When triclinic C7H3ClN2O2 (P-1) (at 4.5 GPa) is calculated with evGW0@r²SCAN, the computed smallest direct gap is 5.313 eV.